Simulation summary

formula, symmetry, case, theory, HSE06+SOC band gap of the bands used (negative for band overlap) [eV]
ZnSb₂, P4₁2₁2, "temperature: 600, bands: hse06, doping: 19", r²SCAN's bands fitted to HSE06's (with spin-orbit coupling), 1.20